First-principles data

We ran r2SCAN with spin–orbit coupling on cubic Bi2MnS4 (space group Fd-3m, #227) and found that its orbital moments (spins along a, Mn) is 0.004 μB. We ran DFT-PBEsol on tin incorporated on the arsenic sublattice (6-fold site) in orthorhombic Sr2CdAs2 (space group Cmc2_1, #36) (1-in-12 replacement) (remark: doubtful: the moment doesn't fit the electron count, so bands are partly filled on this k-mesh) and found that its net spin moment of the cell is 0.667 μB and its largest spin moment on one atom is 0.143 μB.